Simulation summary

[r2SCAN+U] Ni2InSnO6 [R3]: Ni 3d projected DOS at the Fermi level (states/eV per Ni atom) = 0.28, In 5s projected DOS at the Fermi level (states/eV per In atom) = 0.001, In 5p projected DOS at the Fermi level (states/eV per In atom) = 0.008, Sn 5s projected DOS at the Fermi level (states/eV per Sn atom) = 0.001, Sn 5p projected DOS at the Fermi level (states/eV per Sn atom) = 0.008, O 2p projected DOS at the Fermi level (states/eV per O atom) = 0.23
[r2SCAN] VTaNb3N5 [Cm, #8]: density ρ = 9.239 g cm⁻³, avg. NN distance rNN = 2.165 Å, a-axis length = 7.593 Å, unit-cell parameter b = 2.920 Å, lattice constant c = 9.880 Å, β (conventional cell) = 107.7 deg
[MS2] GaYCu2Se4 [I-42m, #121], lattice parameters set to Cu2InGaSe4 values: calculated band gap Eg = 1.23 eV
[r2SCAN] Ga4MnTi [P4/mmm, #123]: elastic constant C11 = 204 GPa, elastic constant C12 = -9.9 GPa, elastic constant C13 = 58.7 GPa, elastic constant C33 = 202 GPa, elastic constant C44 = 80.9 GPa, elastic constant C66 = 17.8 GPa
[PBEsol] Ni4Ti3Ge2Si2 [Immm, #71], -2% (001) biaxial strain: average DOS within approximately ±0.4 eV of the Fermi level = 0.559 states/eV per atom, strain-induced change in total energy = 13.99 meV/atom, average in-plane stress (tensile positive) = -8.091 GPa
[r2SCAN+rVV10] Sn2Mg2AsP3 [C2, #5], T = 300 K: cubic anharmonic force as a percentage of the harmonic force at classical thermal displacements = 18, % of heat-carrying phonon scattering from 4ph processes = 8, percentage contribution of tunneling to thermal conductivity = 1
[SOGGA] AlAg3CuTi [Amm2, #38]: enthalpy of formation = -0.08 eV atom⁻¹
[r2SCAN] AlV6Sb [Pm-3, #200]: electronic density of states at the Fermi level N(EF) = 1.06 per eV per atom
[r2SCAN] Hf2YP3 [P-3m1, #164]: bulk modulus = 129 GPa
[r2SCAN] Zr6N [P-3m1, #164]: bulk modulus = 113 GPa
[r2SCAN + SOC] ordered Hg0.5Zn0.5Te [Pmn2_1, #31], holes (remark: The undoped crystal's own electrons and holes change the coefficient by 10 μV/K or more up to 10¹⁸ per cm³ at 600 K and up to 10¹⁹ at 900 K, and the second set's often at heavier doping and lower temperature too. Those values, of which some even have their sign reversed, hang on the gap, and on giving electrons and holes the same relaxation time. r2SCAN usually makes a gap too narrow. HSE06 gives these bands a gap of 0.69 eV): maximum PF/τ at 300 K = 5.0 ×10¹⁰ W/(m K² s), maximum PF/τ at 600 K = 15 ×10¹⁰ W/(m K² s), maximum PF/τ at 900 K = 26 ×10¹⁰ W/(m K² s)
[r2SCAN] BiIn3Mg2 [P-1, #2]: plasma frequency ωp = 4.67 eV, rms electron group velocity at EF = 7.82 ×10⁵ m/s, ρ0 × λ = 18.8 ×10⁻¹⁶ Ω m², ωp,min = 3.70 eV, maximum plasma energy ħω_p = 5.26 eV, ρ × λ (best axis) = 15.0 ×10⁻¹⁶ Ω m²
[r2SCAN] YZr2Al2 [P4/mbm]: 400–700 nm absorption cross section per volume of a sphere in water in the small-particle limit = 17 μm²/μm³, 700–1350 nm absorption cross section per volume of a sphere in water in the small-particle limit = 7.2 μm²/μm³
[r2SCAN + SOC] BaCa2Ti2H14 [I4/mmm]: undoped thermopower at 900 K with ∇T along a = 306 μV K⁻¹, undoped c-axis Seebeck coefficient at 900 K = -1111 μV K⁻¹
[HSE06 + SOC] CaMgNiH4 [P213], electrons: maximum PF/τ at 300 K = 23 ×10¹⁰ W/(m K² s), maximum PF/τ at 600 K = 44 ×10¹⁰ W/(m K² s), maximum PF/τ at 900 K = 54 ×10¹⁰ W/(m K² s)
[r2SCAN + SOC] GeOSe [P2_1/c, #14], electrons: maximum PF/τ at 300 K = 5.7 ×10¹⁰ W/(m K² s), maximum PF/τ at 600 K = 16 ×10¹⁰ W/(m K² s), maximum PF/τ at 900 K = 29 ×10¹⁰ W/(m K² s)
[r2SCAN] ReCaO4Cl [C2/m, #12]: principal EFG component Vzz at the Ca site = -0.90 ×10²¹ V/m², η of the EFG at Ca = 0.51, unsigned quadrupole coupling constant (QCC) of Ca = 0.884 MHz, highest-frequency Ca NQR line = 0.184 MHz, principal EFG component Vzz at the Re site = -0.49 ×10²¹ V/m², η of the EFG at Re = 0.25
[r2SCANh] TiPoO4 [Cmc2_1, #36]: net spin moment = 0.00 Bohr magnetons per atom
[r2SCAN+U] MoSn2O6 [P4_2/mnm, #136], (001) facet, top layer SnO2, then MoO2: unoccupied surface-state depth (Ec − Ess) = 0.14 eV, direction-averaged surface stress (tensile positive) = -1.0 N/m
[r2SCAN+U] MnPtAsO6 [C2/c]: Mn a-axis RMS displacement at 298 K = 0.067 Å, u_rms(Mn) along b at 298 K = 0.058 Å, rms displacement of Mn along c at 298 K = 0.069 Å, Pt a-axis RMS displacement at 298 K = 0.046 Å, u_rms(Pt) along b at 298 K = 0.047 Å, rms displacement of Pt along c at 298 K = 0.063 Å
[HSE06+D3(BJ)] Zr2Sn3SSe9 [P3m1, #156]: calculated direct gap Eg,dir = 1.574 eV
[r2SCAN] CaC2O2N2 [R3c, #161]: C–O nearest-neighbor distance = 1.28 Å, C–N nearest-neighbor distance = 1.34 Å, Ca–O nearest-neighbor distance = 2.37 Å
[r2SCAN] Cs2LiCoC6N6 [Fm-3m, #225]: enthalpy of formation = -0.26 eV atom⁻¹
[LDA] PdZr6Se2 [P-62m, #189], external pressure of 5 GPa: average DOS within approximately ±0.2 eV of the Fermi level = 0.584 states/eV per atom